Task: estimate the GGA-PBEsol result for LuTlS2 (No. 166).
Answer: volume of the unit cell (hexagonal axes, 12 atoms) 288.4 Å³

Task: estimate the DFT-LDA result for InGaAlAs3 (No. 156).
Answer: volume of the conventional unit cell 144.0 Å³ and number of atoms in the cell 6

Task: estimate the HISS result for Ru2CuAl3 (P4/mmm).
Answer: unit cell volume 78.47 Å³ and number of formula units Z 1

Task: estimate the rigid-ion Morse (force field) result for GeSi3O8 (P312).
Answer: unit cell volume (24 atoms) 423.2 Å³

Task: estimate the Stillinger-Weber (force field) result for Zn2Hg2STe3 (No. 8).
Answer: unit cell volume 459.2 Å³ and number of formula units Z 2

Task: estimate the r²SCAN result for MgCuIn (F-43m).
Answer: volume of the unit cell 239.6 Å³ and number of formula units Z 4

Q: What does GGA-PBEsol give for Zr5Al3 (I4/mcm)?
A: The unit cell volume is 640.6 Å³ and the number of formula units Z is 4.

Q: What does vdW-DF2 give for ZrSeS (No. 156)?
A: The cell volume V (Z = 2) is 163.2 Å³.

Task: estimate the r²SCAN result for RbCdHfTaO6 (P21/m).
Answer: cell volume 261.0 Å³ and number of atoms in the cell 20

Task: estimate the r²SCAN result for ScTc2Si (Fm-3m).
Answer: volume of the conventional unit cell (Z = 4) 233.6 Å³ and volume per atom 14.60 Å³

Q: What does DFT-LDA give for VMnGaC (No. 186)?
A: The unit cell volume (Z = 2) is 87.15 Å³ and the volume per atom is 10.89 Å³.

Task: estimate the TPSS result for Au3Si (No. 225).
Answer: unit cell volume 274.2 Å³ and number of formula units Z 4

Q: What does MACE-MPA-0 (machine-learned potential) give for Al6P5As (No. 8)?
A: The cell volume V is 514.4 Å³ and the number of atoms in the cell is 24.

Task: estimate the GGA-PBEsol result for ditantalum hydride (No. 141).
Answer: unit cell volume (Z = 8) 299.4 Å³

Task: estimate the r²SCAN result for La8Ni2Ru (No. 12).
Answer: volume of the conventional unit cell (22 atoms) 715.0 Å³

Task: estimate the SCAN result for NaCl-type strontium oxide.
Answer: unit-cell volume 137.4 Å³, number of atoms in the cell 8 and volume per atom 17.17 Å³